r²SCAN predicts that Ni15PtZn4 (space group P4/mmm) has an electrons per atom (filled shells, Ni 3d) of 8.9, a band centre from the Fermi level (filled shells, Ni 3d) of -1.95 eV, an electrons per atom (filled shells, Pt 5d) of 9.0, a band centre from the Fermi level (filled shells, Pt 5d) of -4.27 eV, an electrons per atom (filled shells, Zn 3d) of 10 and a band centre from the Fermi level (filled shells, Zn 3d) of -7.31 eV.

r²SCAN predicts that La2PtSn (space group Amm2) has an electrons per atom (filled shells, Sn 5s) of 1.3, a band centre from the Fermi level (filled shells, Sn 5s) of -7.17 eV, an electrons per atom (filled shells, Sn 5p) of 2.9 and a band centre from the Fermi level (filled shells, Sn 5p) of -1.73 eV.

r²SCAN+U+rVV10 gives KFeBr3 (space group Pnma) an electrons per atom (filled shells, K 3p) of 6.0, a band centre from the valence band top (filled shells, K 3p) of -12.34 eV, an electrons per atom (filled shells, Fe 3d) of 6.2, a band centre from the valence band top (filled shells, Fe 3d) of -3.43 eV, an electrons per atom (filled shells, Br 4p) of 5.6 and a band centre from the valence band top (filled shells, Br 4p) of -1.83 eV.

r²SCAN predicts that ScCuAl (space group P-62m) has an electrons per atom (filled shells, Sc 3d) of 1.9, a band centre from the Fermi level (filled shells, Sc 3d) of -1.88 eV, an electrons per atom (filled shells, Cu 3d) of 9.7, a band centre from the Fermi level (filled shells, Cu 3d) of -3.67 eV, an electrons per atom (filled shells, Al 3p) of 2.7 and a band centre from the Fermi level (filled shells, Al 3p) of -2.77 eV.

r²SCAN predicts that BaYCu2O5 (space group P4/mmm) has an electrons per atom (filled shells, O 2p) of 5.1 and a band centre from the Fermi level (filled shells, O 2p) of -3.02 eV.

r²SCAN+rVV10 gives CaPb2Sn3Te6 (space group C2/m) an electrons per atom (filled shells, Te 5s) of 1.8, a band centre from the valence band top (filled shells, Te 5s) of -11.11 eV, an electrons per atom (filled shells, Te 5p) of 4.5 and a band centre from the valence band top (filled shells, Te 5p) of -2.46 eV.

r²SCAN+rVV10 gives La4Bi3N2 (space group C2/m) an electrons per atom (filled shells, La 5d) of 1.8, a band centre from the Fermi level (filled shells, La 5d) of -2.28 eV, an electrons per atom (filled shells, La 4f) of 0.2, a band centre from the Fermi level (filled shells, La 4f) of -1.49 eV, an electrons per atom (filled shells, Bi 6s) of 1.7 and a band centre from the Fermi level (filled shells, Bi 6s) of -10.06 eV.

r²SCAN predicts that La2InSbO7 (space group Imma) has an electrons per atom (filled shells, La 5d) of 1.1, a band centre from the valence band top (filled shells, La 5d) of -2.56 eV, an electrons per atom (filled shells, La 4f) of 0.2, a band centre from the valence band top (filled shells, La 4f) of -1.68 eV, an electrons per atom (filled shells, In 5s) of 0.5 and a band centre from the valence band top (filled shells, In 5s) of -4.57 eV.

r²SCAN predicts that FeSn4 (space group I4/mmm) has an electrons per atom (filled shells, Fe 3d) of 6.9, a band centre from the Fermi level (filled shells, Fe 3d) of -2.18 eV, an electrons per atom (filled shells, Sn 5s) of 1.5, a band centre from the Fermi level (filled shells, Sn 5s) of -7.38 eV, an electrons per atom (filled shells, Sn 5p) of 2.6 and a band centre from the Fermi level (filled shells, Sn 5p) of -3.35 eV.

r²SCAN gives LaRh5As2 (space group Immm) an electrons per atom (filled shells, As 4s) of 1.5, a band centre from the Fermi level (filled shells, As 4s) of -12.39 eV, an electrons per atom (filled shells, As 4p) of 3.3 and a band centre from the Fermi level (filled shells, As 4p) of -4.98 eV.

r²SCAN predicts that BaSrP2O7 (space group Pnma) has an electrons per atom (filled shells, Ba 5p) of 5.9, a band centre from the valence band top (filled shells, Ba 5p) of -9.74 eV, an electrons per atom (filled shells, P 3p) of 1.1, a band centre from the valence band top (filled shells, P 3p) of -4.85 eV, an electrons per atom (filled shells, O 2p) of 5.1 and a band centre from the valence band top (filled shells, O 2p) of -2.43 eV.

r²SCAN+rVV10 gives C9H11Cl3N6Pt (space group P2_1/m) an electrons per atom (filled shells, H 1s) of 0.7, a band centre from the valence band top (filled shells, H 1s) of -6.47 eV, an electrons per atom (filled shells, Cl 3p) of 5.4 and a band centre from the valence band top (filled shells, Cl 3p) of -1.71 eV.

r²SCAN+rVV10 predicts that BaPtBi2 (space group Cmcm) has an electrons per atom (filled shells, Bi 6p) of 3.7 and a band centre from the Fermi level (filled shells, Bi 6p) of -2.96 eV.

r²SCAN predicts that MgPdGa4 (space group Cmcm) has an electrons per atom (filled shells, Pd 4d) of 9.3, a band centre from the Fermi level (filled shells, Pd 4d) of -4.15 eV, an electrons per atom (filled shells, Ga 4s) of 1.2, a band centre from the Fermi level (filled shells, Ga 4s) of -6.35 eV, an electrons per atom (filled shells, Ga 4p) of 2.2 and a band centre from the Fermi level (filled shells, Ga 4p) of -3.77 eV.

r²SCAN+rVV10 predicts that C10H10N2NiS8 (space group P2_1/c) has an electrons per atom (filled shells, C 2p) of 2.6, a band centre from the valence band top (filled shells, C 2p) of -5.96 eV, an electrons per atom (filled shells, S 3p) of 4.1 and a band centre from the valence band top (filled shells, S 3p) of -3.61 eV.

r²SCAN predicts that Ga6AlSn (space group P4/mmm) has an electrons per atom (filled shells, Sn 5s) of 1.4, a band centre from the Fermi level (filled shells, Sn 5s) of -6.62 eV, an electrons per atom (filled shells, Sn 5p) of 2.2 and a band centre from the Fermi level (filled shells, Sn 5p) of -3.78 eV.